Computed values

With PET-MAD-S 1.6 (machine-learned potential), we obtain for ScAgSn in P63mc a unit-cell volume (Z = 2) of 128.7 Å³.